AuCu2Ag [P3m1, trigonal] was studied in PBEsol, where its unit cell volume (4 atoms) equals 57.30 Å³.

Ti3NbC2N2 [I4/mmm, tetragonal] was studied in r²SCAN, where its conventional cell volume equals 161.8 Å³, its number of formula units Z equals 2 and its volume per atom equals 10.12 Å³.

MgCeSi2 [I41/amd, tetragonal] was studied in r²SCAN, where its volume of the conventional unit cell (Z = 8) equals 668.8 Å³ and its volume per atom equals 20.90 Å³.

Within r2SCAN+U, SrVSi2O6 [C2/c] is found to have a unit cell volume of 474.0 Å³ and a number of formula units Z of 4.